Computed values

We ran HLE17 on SrAg₃Al₂ (P6/mmm, No. 191) (+3% [0001] uniaxial strain) and found that its calculated electronic band gap is 0.0 eV.